Simulation summary

When TaI4Br in C2/m (anion: I) is calculated with optB86b-vdW, the ΔE_hydrolysis (to HI) is 0.17 eV per H₂O.